Task: estimate the r2SCAN+rVV10 result for Ba2O9Rb14 in P-3.
Answer: shortest Ba–O distance 2.55 angstrom and shortest Rb–O distance 2.81 angstrom

Task: estimate the DFT-r2SCAN result for Ag6F14Zn3 in P3.
Answer: ΔH_f -1.70 eV atom⁻¹